First-principles data

Q: What does r2SCAN give for ZnGaAlS4 (I-4)?
A: The rms vibrational amplitude of zinc along a single axis at T = 298 K is 0.103 Å, the rms vibrational amplitude of gallium along a single axis at T = 298 K is 0.093 Å, the rms vibrational amplitude of aluminum along a single axis at T = 298 K is 0.089 Å and the rms vibrational amplitude of sulfur along a single axis at T = 298 K is 0.093 Å.

Q: What does HSE06 give for UCaSi2O7 (C2)?
A: The calculated energy band gap is 3.40 eV.